Q: What does HSE06 give for La$_{2}$SnO$_{5}$ (Pbam)?
A: The unit cell volume (16 atoms) is 216.1 Å³ and the volume per atom is 13.50 Å³.

Q: What does r2SCAN give for Re$_{2}$MnB$_{2}$ (Immm)?
A: The volume of the conventional unit cell (10 atoms) is 100.8 Å³.

Task: estimate the PET-OMat-S (machine-learned potential) result for TiMn$_{7}$Ge$_{4}$ (C2/m).
Answer: volume of the conventional unit cell (24 atoms) 328.4 Å³

Task: estimate the r2SCAN result for Sc5Si2S3 (Pmmn).
Answer: conventional cell volume (Z = 2) 357.2 Å³

Q: What does optB88-vdW give for full-Heusler Ru$_{2}$MnSi?
A: The conventional cell volume is 207.0 Å³ and the number of formula units Z is 4.

Q: What does LDA give for AlB2N3 (Cm)?
A: The unit cell volume is 104.4 Å³ and the number of formula units Z is 2.

Task: estimate the LDA result for Ti$_{2}$CuAl$_{9}$ (P-3m1).
Answer: unit cell volume 179.3 Å³, number of formula units Z 1 and volume per atom 14.94 Å³

Task: estimate the PET-OMat-S (machine-learned potential) result for Cd$_{4}$STe$_{3}$ (Cm).
Answer: conventional cell volume 536.9 Å³ and number of formula units Z 2